r2SCAN+rVV10 gives AlSbSe3 (Cmc21, #36) a unit cell volume (Z = 4) of 551.4 Å³.
r2SCAN+rVV10 predicts that HfBr2Cl6 (C2/c) has a unit cell volume of 1052 Å³ and a number of formula units Z of 4.
PET-OMAD-S (machine-learned potential) predicts that SnHgZnTe3 (P3m1, #156) has a unit cell volume of 208.0 Å³ and a number of formula units Z of 1.
rigid-ion Morse (force field) predicts that silicon dioxide (I-4, #82) (remark: doubtful) has a unit cell volume (Z = 8) of 383.8 Å³ and a volume per atom of 15.99 Å³.